DFT results

YSbTe in P4/nmm by r²SCAN → solar-weighted absorptance of a planar surface 50 %, plasmonic figure of merit −ε′/ε″ at 800 nm 0.31, reflectance at 800 nm 58 %, visible light transmittance of a film 10 nm thick 50 %, polarised reflectance contrast ΔR at 800 nm 34 points, second-highest principal plasma energy divided by the highest 1
Li3In4Ge4 in P-43m by r²SCAN → solar-weighted absorptance of a planar surface 59 %, plasmonic figure of merit −ε′/ε″ at 300 nm 0.42, reflectance at 300 nm 60 %, visible light transmittance of a film 10 nm thick 35 %, polarised reflectance contrast ΔR at 300 nm 0 points
Pb2NbS2 in R3m by r²SCAN+rVV10 → solar-weighted absorptance of a planar surface 39 %, plasmonic figure of merit −ε′/ε″ at 633 nm 0.19, reflectance at 633 nm 48 %
Pd2AlGe in Fm-3m by r²SCAN → solar-weighted absorptance of a planar surface 34 %, plasmonic figure of merit −ε′/ε″ at 633 nm 0.50, reflectance at 633 nm 65 %, visible light transmittance of a film 10 nm thick 26 %, polarised reflectance contrast ΔR at 633 nm 0 points, second-highest principal plasma energy divided by the highest 1
LiNiB in Cmcm by r²SCAN → solar-weighted absorptance of a planar surface 46 %, plasmonic figure of merit −ε′/ε″ at 250 nm 0.00, reflectance at 250 nm 31 %, visible light transmittance of a film 10 nm thick 48 %, polarised reflectance contrast ΔR at 250 nm 11 points, second-highest principal plasma energy divided by the highest 0.91
ScSe2S in Cmcm by r²SCAN → solar-weighted absorptance of a planar surface 36 %, plasmonic figure of merit −ε′/ε″ at 633 nm 2.11, reflectance at 633 nm 70 %, visible light transmittance of a film 10 nm thick 60 %
Pt3Al in Pm-3m by r²SCAN → solar-weighted absorptance of a planar surface 41 %, plasmonic figure of merit −ε′/ε″ at 633 nm 0.00, reflectance at 633 nm 60 %, visible light transmittance of a film 10 nm thick 11 %, polarised reflectance contrast ΔR at 633 nm 0 points, mean imaginary relative permittivity ε″ due to interband transitions in the 800–2500 nm range 20.1
Li5Sb4 in Immm by r²SCAN+rVV10 → solar-weighted absorptance of a planar surface 35 %, plasmonic figure of merit −ε′/ε″ at 555 nm 0.84, reflectance at 555 nm 58 %, polarised reflectance contrast ΔR at 555 nm 85 points
CaPt2B in P6_222 by r²SCAN → solar-weighted absorptance of a planar surface 44 %, plasmonic figure of merit −ε′/ε″ at 633 nm 0.00, reflectance at 633 nm 54 %, visible light transmittance of a film 10 nm thick 25 %
MgRh6P4 in P-6m2, wavelength: 633, thickness: 10 by r²SCAN → solar-weighted absorptance of a planar surface 49 %, VLT of a 10 nm film 26 %, hyperbolic bandwidth 0.00 eV
BaBeAs2 in I4/mmm by r²SCAN+rVV10 → solar-weighted absorptance of a planar surface 53 %, plasmonic figure of merit −ε′/ε″ at 555 nm 0.00, reflectance at 555 nm 31 %, polarised reflectance contrast ΔR at 555 nm 3 points
B2 PdBe by r²SCAN+rVV10 → solar-weighted absorptance of a planar surface 32 %, plasmonic figure of merit −ε′/ε″ at 532 nm 0.35, reflectance at 532 nm 50 %, visible light transmittance of a film 10 nm thick 40 %, polarised reflectance contrast ΔR at 532 nm 0 points, second-highest principal plasma energy divided by the highest 1
Pd2Te in Fm-3m by r²SCAN → solar-weighted absorptance of a planar surface 38 %, plasmonic figure of merit −ε′/ε″ at 633 nm 0.66, reflectance at 633 nm 47 %, visible light transmittance of a film 10 nm thick 65 %
Zr7ZnP8 in Fm-3m by r²SCAN → solar-weighted absorptance of a planar surface 46 %, plasmonic figure of merit −ε′/ε″ at 633 nm 0.00, reflectance at 633 nm 50 %, visible light transmittance of a film 10 nm thick 34 %, polarised reflectance contrast ΔR at 633 nm 0 points, second-highest principal plasma energy divided by the highest 1
SrSnP in P4/nmm by r²SCAN+rVV10 → solar-weighted absorptance of a planar surface 55 %, plasmonic figure of merit −ε′/ε″ at 633 nm 0.00, reflectance at 633 nm 40 %, visible light transmittance of a film 10 nm thick 42 %, polarised reflectance contrast ΔR at 633 nm 2 points, second-highest principal plasma energy divided by the highest 1
ThHSe in P4/nmm by r²SCAN+rVV10 → solar-weighted absorptance of a planar surface 59 %, plasmonic figure of merit −ε′/ε″ at 1064 nm 0.87, reflectance at 1064 nm 62 %, visible light transmittance of a film 10 nm thick 73 %, polarised reflectance contrast ΔR at 1064 nm 20 points, second-highest principal plasma energy divided by the highest 1